DFT results

According to DFT-HSE06, TiTaIrNi5 in Pmm2 has a unit cell volume (Z = 1) of 97.56 Å³.
At the PBEsol+U level, BeMg₃N₂O in P4/mmm shows a unit cell volume of 71.52 Å³, a number of formula units Z of 1 and a volume per atom of 10.22 Å³.